Computed values

TiZr3Sr4O12 (space group P-1, triclinic) by r2SCAN => Pugh's ductility index (B/G) 1.82, v_l 7.30 km/s, shear wave velocity 4.11 km/s, average speed of sound 4.57 km/s, Debye characteristic temperature 573 K, amorphous limit of the lattice thermal conductivity 1.5 W/m-K
MgCa4B3N6 (space group Im-3m, cubic) by r2SCAN => ε_2 at 0.5 eV excluding the intraband (Drude) term 13, ε_2 at 0.75 eV excluding the intraband (Drude) term 8.3, ε_2 at 1 eV excluding the intraband (Drude) term 2.3, ε_2 at 1.25 eV excluding the intraband (Drude) term 1.4, ε_2 at 1.5 eV excluding the intraband (Drude) term 1.0, ε_2 at 2 eV excluding the intraband (Drude) term 0.31
ordered Mg0.5Zn0.5Ga3 (space group P4/mmm, tetragonal) by r2SCAN => mean Bader effective charge Q_B of Mg 1.49 e, mean Bader effective charge Q_B of Zn -0.06 e, mean Bader effective charge Q_B of Ga -0.24 e
Ta14Cu3S24 (space group P1, triclinic) by r2SCAN => shortest Cu–S bond length 2.19 Å, shortest Ta–S bond length 2.44 Å
YLaC4 (space group P4/mmm, tetragonal), 1 + 1 superlattice by PBEsol => mass density 5.071 g/cc, mean nearest-neighbor separation 1.708 Å, a 3.772 Å, cell parameter along the c axis 6.349 Å, mean separation ⟨d⟩ between yttrium and its 10 closest neighbors 2.700 Å, mean separation ⟨d⟩ between lanthanum and its 10 closest neighbors 2.702 Å
ordered Ga0.125Al0.875N (space group Cm, monoclinic), N antisite on the Al site (N(Al)), site 4b at 0.25 0.25 0.5 by r²SCAN with HSE06 band edges (remark: further charges may be stable) => (2+/+) level relative to the valence band maximum 1.08 eV, (2+/+) level's depth below the conduction band minimum 4.15 eV, (+/0) level relative to the valence band maximum 2.38 eV, (+/0) level's depth below the conduction band minimum 2.85 eV, (0/−) level relative to the valence band maximum 2.77 eV, (0/−) level's depth below the conduction band minimum 2.46 eV
α-GeTe (space group R3m) by r²SCAN+rVV10 => V_zz at the Ge nucleus -1.64 ×10²¹ V/m², germanium electric field gradient (EFG) asymmetry parameter 0.00, magnitude of e²qQ/h at the Ge site 7.75 MHz, highest nuclear quadrupole resonance frequency of germanium 1.29 MHz, V_zz at the Te nucleus -5.28 ×10²¹ V/m², tellurium electric field gradient (EFG) asymmetry parameter 0.00
Al5CuPdSr (space group P4mm, tetragonal) by r2SCAN => shear elastic modulus 43 GPa, Young's modulus 110 GPa
Mn3RhAl4 (space group P2/m) by r2SCAN => fractional change in magnetic moment per fractional change in volume 1.35, bulk modulus (K) 106 GPa
minium (Pb3O4), (110) surface plane, terminated by Pb over O, from the bulk band edges by HSE06 => surface ionisation energy 5.33 eV
Fm-3m Pb(100) on Pm-3m LaMg(100) by r²SCAN+rVV10 => interfacial work of separation 1.80 J/m2, d_min (film–substrate) 3.31 Å, Φ(film) − Φ(substrate) 1.42 eV
α-quartz SiO2 (space group P3221, trigonal), Si-site Mg adjacent to interstitial F (Mg(Si)–F(i)) by HSE06 (remark: Mg_Si–F_i(+1) can rearrange into a lower defect; the host may rearrange around Mg_Si–F_i(+1); Mg_Si–F_i(0) can rearrange into a lower defect; Mg_Si–F_i can rearrange into a lower defect) => (+/0) level relative to the valence band maximum 1.33 eV, (+/0) level's depth below the conduction band minimum 6.46 eV
MnGeS3 (space group P21/c, monoclinic) by r²SCAN+rVV10 => density-of-states mass m_d* for holes 3.2 m₀, N_v at 300 K 1.4e+20 cm⁻³, energy separation to the next valence band of the same spin 0.00 eV
V4Y3GdO16 (space group C222, orthorhombic) by r2SCAN => constant-volume specific heat (Cv, 298 K) 0.502 J/(g K)
Ga2SrBa2O6 (space group I4/mmm, tetragonal) by r2SCAN => mean Bader effective charge Q_B of Ba 1.54 e, mean Bader effective charge Q_B of Sr 1.60 e, mean Bader effective charge Q_B of Ga 1.87 e, mean Bader effective charge Q_B of O -1.40 e
tetragonal CdSnAs2(100)/cubic CdS(100) interface, fit 2 by r²SCAN+rVV10 => interfacial work of separation 1.97 J/m2, closest approach of atoms across the junction 2.48 Å
HfSSe (space group Cm, monoclinic), 2D form, 1 layer by r²SCAN+D3(BJ) => heat of formation -1.64 eV/atom
BiYO2S (space group P3m1, trigonal) by r2SCAN => dE_g/dP 3.0 meV/GPa, computed band gap volume deformation potential -0.34 eV, computed slope of the minimum direct gap vs. ln(V/V_0) -1.01 eV, bulk modulus (K) 114 GPa
quadruple perovskite Mn4Cu3TmO12 (space group Im-3, cubic) by r²SCAN+U => shear elastic modulus 108 GPa, Young's modulus 280 GPa, Poisson ratio 0.29, mass density 6.76 g/cc, bulk modulus (K) 223 GPa, universal anisotropy index A^U 0.01
CeS (space group Fm-3m, cubic) by r2SCAN => real part of the dielectric function at 633 nm -1.9, imaginary part of the dielectric constant at a wavelength of 633 nm 9.2
C9H11N3O2S (space group P-1, triclinic) by r²SCAN+rVV10 => E above hull 226 meV atom⁻¹, cohesive energy E_c 4.73 eV/atom, mass density 1.56 g/cc
CrFe3 (space group Pm-3m) by r²SCAN+SOC (remark: doubtful) => N(E) within ~0.2 eV of E_F 0.642 states/eV per atom, largest local magnetic moment (spin contribution) 2.778 μB, largest absolute orbital contribution to an atom's magnetic moment 0.042 μB
In4Ti8BN3 (space group P-3m1, trigonal) by r2SCAN => plasma frequency 2.73 eV, rms electron group velocity at E_F 2.68 ×10⁵ m/s, ρ_0λ product 20.2 ×10⁻¹⁶ Ω m², minimum plasma frequency 2.09 eV, largest principal value of ω_p 3.00 eV, resistivity × MFP along the best axis 16.0 ×10⁻¹⁶ Ω m²
SnNiMn2 (space group P4/mmm, tetragonal) by PBEsol => lowest q = 0 optical phonon frequency ν_opt (minus sign if imaginary) 129.1 1/cm